{"formula": "Fe₂AgAl₃", "sg": "P4/mmm", "xc": "PBEsol+DMFT", "electronic specific heat coefficient [mJ/(mol K²)]": 26.280}
{"formula": "Sc5MgRu6", "sg": "Immm", "xc": "DFT-r2SCAN", "energy above the convex hull [meV atom⁻¹]": 60, "cohesive energy E_c [eV/atom]": 5.40, "density of states at the Fermi level [per eV per atom]": 0.97, "bare electronic specific heat coefficient γ [mJ/(mol K²)]": 27.4, "D_calc [g/cm3]": 7.37}
{"formula": "MgZrRuRh", "sg": "F4̄3m", "xc": "DFT-r2SCAN", "energy above the convex hull [meV atom⁻¹]": 50, "cohesive energy E_c [eV/atom]": 5.38, "density of states at the Fermi level [per eV per atom]": 0.59, "bare electronic specific heat coefficient γ [mJ/(mol K²)]": 5.56, "D_calc [g/cm3]": 8.26}
{"formula": "ZrNiGe", "sg": "Pnma", "xc": "PBEsol+DMFT", "electronic specific heat coefficient [mJ/(mol K²)]": 1.761}
{"formula": "CMo2", "sg": "P-3m1", "case": "+0.75% biaxial strain in the (10-10) plane", "experiment": "unstrained MoC0.5 (α-CMo2, orthorhombic, Pbcn): Sommerfeld coefficient = 3.41 mJ/(mol K²) (carbon ordered, low-temperature heat capacity)", "xc": "PBEsol+DMFT", "electronic specific heat coefficient [mJ/(mol K²)]": 3.663}
{"formula": "Pt₇InSn₂Bi₂", "sg": "I4/mmm", "xc": "DFT-r2SCAN", "energy above the convex hull [meV atom⁻¹]": 91, "cohesive energy E_c [eV/atom]": 4.79, "density of states at the Fermi level [per eV per atom]": 0.49, "bare electronic specific heat coefficient γ [mJ/(mol K²)]": 13.8, "D_calc [g/cm3]": 13.92, "formation enthalpy with spin-orbit coupling [eV/atom]": -0.291}
{"formula": "Ta2Ni4Zn3", "sg": "P-3m1", "xc": "DFT-r2SCAN", "energy above the convex hull [meV atom⁻¹]": 78, "cohesive energy E_c [eV/atom]": 4.51, "density of states at the Fermi level [per eV per atom]": 0.63, "bare electronic specific heat coefficient γ [mJ/(mol K²)]": 13.41, "D_calc [g/cm3]": 11.3, "formation enthalpy with spin-orbit coupling [eV/atom]": -0.187}
{"formula": "Sr₂PtAg₃Sn₄", "sg": "P4̄m2", "xc": "DFT-r2SCAN", "energy above the convex hull [meV atom⁻¹]": 56, "cohesive energy E_c [eV/atom]": 3.55, "density of states at the Fermi level [per eV per atom]": 0.44, "bare electronic specific heat coefficient γ [mJ/(mol K²)]": 10.3, "D_calc [g/cm3]": 7.77, "formation enthalpy with spin-orbit coupling [eV/atom]": -0.450}
{"formula": "K₃CeU₃Te₈", "sg": "R3̄m", "xc": "r2SCAN+rVV10", "cohesive energy E_c [eV/atom]": 4.31, "density of states at the Fermi level [per eV per atom]": 0.24, "bare electronic specific heat coefficient γ [mJ/(mol K²)]": 8.5, "D_calc [g/cm3]": 5.70}
{"formula": "Y₂Zr₂N₃", "sg": "C2/m", "xc": "DFT-r2SCAN", "energy above the convex hull [meV atom⁻¹]": 42, "cohesive energy E_c [eV/atom]": 6.53, "density of states at the Fermi level [per eV per atom]": 0.33, "bare electronic specific heat coefficient γ [mJ/(mol K²)]": 5.53, "D_calc [g/cm3]": 6.16}
{"formula": "W2IrRu", "sg": "Cmmm", "xc": "PBEsol+DMFT", "electronic specific heat coefficient [mJ/(mol K²)]": 7.864}
{"formula": "YHf₂B₆", "sg": "P6/mmm", "xc": "DFT-PBEsol", "lowest zone-center optical phonon frequency (negative if imaginary) [cm^-1]": 161.9, "mean coefficient of linear thermal expansion at T = 300 K [10⁻⁶/K]": 5.193, "overall Grueneisen parameter (T = 300 K)": 1.355, "C_p(300 K) [J/(mol K)]": 150.48, "S(298.15 K) [J/(mol K)]": 126.36}
{"formula": "TiOs₃Be₈", "sg": "P3m1", "xc": "DFT-r2SCAN", "energy above the convex hull [meV atom⁻¹]": 17, "cohesive energy E_c [eV/atom]": 5.39, "density of states at the Fermi level [per eV per atom]": 0.36, "bare electronic specific heat coefficient γ [mJ/(mol K²)]": 10.3, "D_calc [g/cm3]": 9.84, "formation enthalpy with spin-orbit coupling [eV/atom]": -0.437}
{"formula": "Ba₂MgSbAs", "sg": "Cmc2₁", "xc": "r2SCAN+rVV10", "heat capacity at constant volume (50 K) [J/(mol K)]": 60.0, "heat capacity at constant volume (100 K) [J/(mol K)]": 97.0, "heat capacity at constant volume (200 K) [J/(mol K)]": 116.0, "heat capacity at constant volume (298 K) [J/(mol K)]": 120.5, "heat capacity at constant volume (600 K) [J/(mol K)]": 123.5, "heat capacity at constant volume (1000 K) [J/(mol K)]": 124.5}
{"formula": "CrFe3Ni12", "sg": "P4/mmm", "xc": "DFT-r2SCAN", "energy above the convex hull [meV atom⁻¹]": 7, "cohesive energy E_c [eV/atom]": 4.67, "density of states at the Fermi level [per eV per atom]": 0.70, "bare electronic specific heat coefficient γ [mJ/(mol K²)]": 26.2, "D_calc [g/cm3]": 8.78}
{"formula": "MgV₆P₄", "sg": "P6̄m2", "xc": "DFT-r2SCAN", "energy above the convex hull [meV atom⁻¹]": 93, "cohesive energy E_c [eV/atom]": 4.73, "density of states at the Fermi level [per eV per atom]": 0.45, "bare electronic specific heat coefficient γ [mJ/(mol K²)]": 11.7, "D_calc [g/cm3]": 4.99}
{"formula": "Sc₂RhSi₃", "sg": "Cm", "xc": "DFT-r2SCAN", "energy above the convex hull [meV atom⁻¹]": 95, "cohesive energy E_c [eV/atom]": 5.41, "density of states at the Fermi level [per eV per atom]": 0.57, "bare electronic specific heat coefficient γ [mJ/(mol K²)]": 8.04, "D_calc [g/cm3]": 4.77}
{"formula": "TaV2N3", "sg": "R32", "xc": "PBEsol+DMFT", "electronic specific heat coefficient [mJ/(mol K²)]": 1.128}
{"formula": "Ce₂PmHoN₄", "sg": "P2/m", "xc": "DFT-r2SCAN", "energy above the convex hull [meV atom⁻¹]": 19, "density of states at the Fermi level [per eV per atom]": 0.48, "bare electronic specific heat coefficient γ [mJ/(mol K²)]": 8.96, "D_calc [g/cm3]": 8.47, "net magnetic moment excluding the Pm and Ho 4f moments [μB per formula unit]": 0.00}
{"formula": "Sc₄ZrRh₅", "sg": "P4/mmm", "xc": "DFT-r2SCAN", "energy above the convex hull [meV atom⁻¹]": 16, "cohesive energy E_c [eV/atom]": 5.92, "density of states at the Fermi level [per eV per atom]": 0.51, "bare electronic specific heat coefficient γ [mJ/(mol K²)]": 12.0, "D_calc [g/cm3]": 7.76}
{"formula": "τ-Zr₂Co₂₁B₆", "xc": "DFT-r2SCAN", "energy above the convex hull [meV atom⁻¹]": 55, "cohesive energy E_c [eV/atom]": 5.30, "density of states at the Fermi level [per eV per atom]": 0.97, "bare electronic specific heat coefficient γ [mJ/(mol K²)]": 66.1, "D_calc [g/cm3]": 8.42}
{"formula": "SrAuGa", "sg": "P6₃/mmc", "xc": "DFT-r2SCAN", "energy above the convex hull [meV atom⁻¹]": 27, "cohesive energy E_c [eV/atom]": 3.38, "density of states at the Fermi level [per eV per atom]": 0.56, "bare electronic specific heat coefficient γ [mJ/(mol K²)]": 3.99, "D_calc [g/cm3]": 7.77, "formation enthalpy with spin-orbit coupling [eV/atom]": -0.714}
{"formula": "ordered GeSe₀.₈₇₅S₀.₁₂₅", "sg": "P1̄", "xc": "self-consistent phonons (a learned potential corrected by r2SCAN+rVV10, on DFT's structure as the potential relaxed it when warm)", "lowest temperature of dynamical stability from SCPH with an r2SCAN-corrected MLIP [K]": 0.0, "SCPH anharmonicity σ at T = 300 K excluding zero-point fluctuations (interatomic potential corrected to the r2SCAN level)": 0.23, "SCPH static frequency of the lowest cell-doubling phonon at 300 K with an r2SCAN-corrected MLIP [cm^-1]": 22, "static-limit frequency of the softest q = 0 optical phonon at 300 K from SCPH with a machine-learned force field corrected to r²SCAN [cm^-1]": 33, "lowest static phonon frequency in the supercell at 300 K (SCPH, r2SCAN-corrected potential) [cm^-1]": 22, "S_vib (300 K, SCPH, r2SCAN-corrected MLIP) [J/(mol K)]": 78.0}
{"formula": "LiEu₂(CN₂)Br₃", "sg": "Fd3̄m", "xc": "DFT-r2SCAN", "heat capacity at constant volume (50 K) [J/(mol K)]": 84.6, "heat capacity at constant volume (100 K) [J/(mol K)]": 136.8, "heat capacity at constant volume (200 K) [J/(mol K)]": 175.5, "heat capacity at constant volume (298 K) [J/(mol K)]": 190.8, "heat capacity at constant volume (600 K) [J/(mol K)]": 207.9, "heat capacity at constant volume (1000 K) [J/(mol K)]": 216.0}
{"formula": "Cs₂NaMoBr₆", "sg": "Fm3̄m", "xc": "r2SCAN+U+rVV10", "S_vib at 50 K [J/(mol K)]": 117, "S_vib at 100 K [J/(mol K)]": 239, "S_vib at 200 K [J/(mol K)]": 393, "S_vib at 298 K [J/(mol K)]": 489, "S_vib at 600 K [J/(mol K)]": 661, "S_vib at 1000 K [J/(mol K)]": 787}
{"formula": "ordered CuInSe₁.₅S₀.₅", "sg": "C2", "xc": "DFT-r2SCAN", "S_vib at 50 K [J/(mol K)]": 23.6, "S_vib at 100 K [J/(mol K)]": 60.0, "S_vib at 200 K [J/(mol K)]": 115.2, "S_vib at 298 K [J/(mol K)]": 152.0, "S_vib at 600 K [J/(mol K)]": 220.0, "S_vib at 1000 K [J/(mol K)]": 270.4}
{"formula": "Co₃PdNi(112̄0)", "sg": "R3m", "case": "5.1 Å film", "xc": "PBEsol+DMFT", "electronic specific heat coefficient [mJ/(mol K²)]": 116.30}
{"formula": "Ba₆Ca₃Mg", "sg": "P2₁/m", "xc": "DFT-r2SCAN", "energy above the convex hull [meV atom⁻¹]": 12, "cohesive energy E_c [eV/atom]": 2.03, "density of states at the Fermi level [per eV per atom]": 0.67, "bare electronic specific heat coefficient γ [mJ/(mol K²)]": 15.7, "D_calc [g/cm3]": 2.98}
{"formula": "Tl2Te2Se3", "sg": "C2/m", "xc": "r2SCAN+rVV10", "energy above the convex hull [meV atom⁻¹]": 73, "cohesive energy E_c [eV/atom]": 2.70, "density of states at the Fermi level [per eV per atom]": 0.30, "bare electronic specific heat coefficient γ [mJ/(mol K²)]": 4.97, "D_calc [g/cm3]": 6.92, "formation enthalpy with spin-orbit coupling [eV/atom]": -0.122}
{"formula": "AuAlSe₂", "sg": "P4₂/m", "xc": "r2SCAN+rVV10", "heat capacity at constant volume (50 K) [J/(mol K)]": 40.4, "heat capacity at constant volume (100 K) [J/(mol K)]": 63.2, "heat capacity at constant volume (200 K) [J/(mol K)]": 85.2, "heat capacity at constant volume (298 K) [J/(mol K)]": 92.4, "heat capacity at constant volume (600 K) [J/(mol K)]": 97.6, "heat capacity at constant volume (1000 K) [J/(mol K)]": 99.2}
{"formula": "Fe-Co-B amorphous alloy (31 at.% Co and 16 at.% B, balance Fe)", "xc": "DFT-r2SCAN", "remark": "a learned potential made the glass", "vibrational contribution to the entropy at 300 K [k_B per atom]": 3.13, "energy of zero-point motion [meV atom⁻¹]": 46.2}
{"formula": "Sr₄Mn₃O₁₀", "sg": "Cmce", "xc": "r2SCAN+U", "S_vib at 50 K [J/(mol K)]": 26, "S_vib at 100 K [J/(mol K)]": 97, "S_vib at 200 K [J/(mol K)]": 240, "S_vib at 298 K [J/(mol K)]": 360, "S_vib at 600 K [J/(mol K)]": 619, "S_vib at 1000 K [J/(mol K)]": 826}